Simulation summary

Ba1 Ge4 N7 Y1 in P63mc, #186; r2SCAN; electron Fröhlich coupling constant: 0.969; E_b (electron polaron): 56 meV; polaron effective mass m*_p (electron): 0.31 mₑ; average longitudinal optical (LO) phonon energy: 57 meV
C8H13NO2 in P21, #4; r2SCAN+rVV10; elastic stiffness constant C44: 9.6 GPa; elastic stiffness constant C55: 6.1 GPa; elastic stiffness constant C66: 3.0 GPa; elastic stiffness constant C15: -2.0 GPa; elastic stiffness constant C25: 1.8 GPa; elastic stiffness constant C35: -0.7 GPa
Pd6Au5Al in Cmmm; r2SCAN; plasma energy ħω_p: 5.68 eV; v_F,rms: 8.59 ×10⁵ m/s; resistivity–mean free path product (ρλ): 13.6 ×10⁻¹⁶ Ω m²; minimum plasma energy ħω_p: 5.61 eV; max. plasma freq.: 5.76 eV; ρλ along the most favorable axis: 13.2 ×10⁻¹⁶ Ω m²
Cs2 Cu2 S2 Se2 Sn1 in Ima2, #46; r2SCAN+rVV10; G: 15 GPa; Young's modulus of elasticity: 39 GPa
BiITe/SnS2 bilayer; HSE06 with r2SCAN's spin-orbit shift; computed band gap of SnS2: 2.46 eV; computed band gap of BiITe: 1.17 eV
Co15 Ti2 Y2 in R-3m, #166; r2SCAN; density of states at the Fermi level: 0.62 per eV per atom
Cu2PS4 in I-42m, +2.4% biaxial strain in the (001) plane; PBEsol; softest optical mode frequency at q = 0 (negative if unstable): 92.67 cm⁻¹
Ge1 O6 Sn2 Sr1 in Imm2, #44; PBEsol; harmonic average of the effective mass of holes over crystal directions: 1.757 mₑ; G_VRH: 64.41 GPa; VRH Young's modulus: 164.8 GPa; Poisson's ratio ν_H in the Hill approximation: 0.279; aggregate compressional wave velocity V_P: 5.774 km/s